Computed values

Formula, Symmetry, Case, Theory, Remark, Result
C2H4N2NiSe4, "P21/c, No. 14", with the lattice vectors of C2H4N2NiS4, rVV10, doubtful, electron effective mass 1.56 mₑ
amorphous Sb48Ge16Se29S7, -, -, r2SCAN with HSE06's shift, a learned potential made the glass, refractive index at a wavelength of 1550 nm 4.555
Zn0.47Si0.21Sn0.17W0.15O1.68 glass, -, -, r2SCAN+rVV10, a learned potential made the glass; this method failed its lab check; its conductivities tend to be low, Allen-Feldman thermal conductivity at 600 K 0.731 W/m·K
Co2P, "Fm-3m, No. 225", -, r2SCAN, -, C11 475 GPa; C12 129 GPa; C44 100 GPa
Ca2ZnZrS5, "Cmc21, No. 36", -, r2SCAN, -, maximum polar-mode LO frequency ωLO 366 cm^-1
Fd-3m ZnAl2S4 (110)/Fd-3m Y2Ti2O7 (110), -, -, r2SCAN+rVV10, -, work of separation (WoS) 0.789 J m⁻²; shortest film–substrate distance 1.73 Å; potential step due to the interface dipole 1.21 eV
Zr4GeSi, "I422, No. 97", -1.5% (100) biaxial strain, r2SCAN, -, cell length c 5.273 Å; D_calc 6.674 g/cc; average nearest-neighbour interatomic distance 2.758 Å; shortest Si–neighbor distance in the first coordination shell 2.637 Å; first-shell Si bond distance (max.) 2.837 Å; lattice strain perpendicular to the (100) planes 0.916 %
AlTe, "P63/mmc, No. 194", -, "PBEsol, with HSE06's band energies", -, "μ(m*_DOS/m0)^(3/2) for holes 73 cm2/V·s; in-plane hole mobility (ab plane of a tetragonal, trigonal or hexagonal crystal) 88 cm2/V·s"
Zn2BeTe3, "Imm2, No. 44", -, G0W0 from r2SCAN (with r2SCAN's spin-orbit coupling added), -, theoretical smallest direct gap from G0W0 with spin-orbit coupling 2.94 eV; theoretical energy of the minimum direct gap above Eg in G₀W₀ with SO coupling 0.08 eV
Sc2TeS2, Immm, -, HSE06 + SOC, -, "σ/τ (undoped, 900 K) 0.00087 ×10¹⁸ per Ω m s"
La2SnAs, "Cmcm, No. 63", -, r2SCAN+rVV10, -, N_5d(EF) of La in states/(eV·La atom) 0.72; N_4f(EF) of La in states/(eV·La atom) 0.044; N_5s(EF) of Sn in states/(eV·Sn atom) 0.004; N_5p(EF) of Sn in states/(eV·Sn atom) 0.38; N_4s(EF) of As in states/(eV·As atom) 0.001; N_4p(EF) of As in states/(eV·As atom) 0.042
PdPt3Cu2, "P-3m1, No. 164", -, r2SCAN, -, palladium 4d occupation number per atom 9.2; normalized first moment of the occupied Pd 4d projected density of states about EF -2.58 eV; platinum 5d occupation number per atom 9.0; normalized first moment of the occupied Pt 5d projected density of states about EF -3.34 eV; copper 3d occupation number per atom 9.8; normalized first moment of the occupied Cu 3d projected density of states about EF -2.27 eV